First-principles data

compound & space group & theory & magnetic moment per atom [μB/atom] \\
\hline
CrVTe$_{4}$ (chromium vanadium telluride) & #14 & r2SCAN+rVV10 & 0.00 \\